Calculated properties

## lithium magnesium chloride (LiMgCl3) (R3c)
r2SCAN+rVV10 results
volume of the unit cell (hexagonal axes, 30 atoms): 583.5 Å³

## Cu4CdHgBr8 (Amm2)
GFN1-xTB (tight binding) results
volume of the unit cell: 783.3 Å³
number of formula units Z: 2
volume per atom: 27.97 Å³